{"formula": "Nb2V3Mo", "sg": "R-3m", "xc": "LDA (VWN)", "remark": "doubtful: the average over energy may be far from the value at the Fermi level itself, and can even change the other way", "density of electronic states g(E) within roughly 0.2 eV on either side of the Fermi level [states/eV per atom]": 0.880}
{"formula": "LaO6TaZr", "sg": "Pna21", "xc": "r²SCAN", "E_f [eV atom⁻¹]": -3.59}
{"formula": "Pd6AuIn2", "sg": "C2/m", "xc": "r²SCAN", "remark": "elastically unstable", "stiffness coefficient c46 [GPa]": 42.3}
{"formula": "AlLa2N5W", "sg": "C2/m", "xc": "r²SCAN", "E_f [eV atom⁻¹]": -1.33}
{"formula": "Na3LiAg4Cl8", "sg": "R-3m", "xc": "r2SCAN shifted to the HSE06 gap", "refractive index n (λ → ∞)": 1.80, "ε∞": 3.25, "index of refraction at 589 nm": 1.83, "birefringence Δn at long wavelengths": 0.002, "refractive-index anisotropy at 589 nm": 0.002, "Abbe number": 39}
{"formula": "Cl8HgMn2Pb", "sg": "P2/m", "xc": "r2SCAN+U+rVV10", "Mn spin moment magnitude (with SOC) [μB]": 4.50}
{"formula": "PtF3 (platinum trifluoride)", "sg": "R-3c", "xc": "r²SCAN", "density [g/cm3]": 7.635, "average nearest-neighbor distance ⟨dNN⟩ [Å]": 2.045, "c-axis length [Å]": 14.73, "average distance from the Pt site to its 6 nearest neighbors [Å]": 2.045}
{"formula": "LaRu4B4", "sg": "P42/n", "case": "neutral B vacancy, B-rich", "xc": "r²SCAN", "defect formation energy (no ionic relaxation) [eV]": 2.72, "ΔM_net [μB]": 0.0}